Calculated properties

- N8 Sc3 Ti5 (space group R$\bar{3}$m, No. 166), neutral nitrogen monovacancy (VN) (next to 3 Sc and 3 Ti), relative to the pure elements, supercell of 32 atoms: SOGGA11 (remark: doubtful: it includes the strain energy of another functional's geometry) energy of formation 3.19 eV
- Ga1 La1 Se2 (space group Pmn2$_{1}$, No. 31), neutral gallium monovacancy (VGa), relative to the pure elements, supercell of 32 atoms: r²SCAN+D3(BJ) energy of formation 1.05 eV
- Y2CS (space group R-3m), neutral S vacancy, 28-atom cell, from the pure elements: r²SCAN+rVV10 energy of formation 5.18 eV
- Nb9 Ta2 (space group C2/m, No. 12), neutral niobium monovacancy (VNb) (site 4 of 5), supercell size: 33 atoms, chemical potential limit: Nb-rich: GGA-PBEsol energy of formation 3.00 eV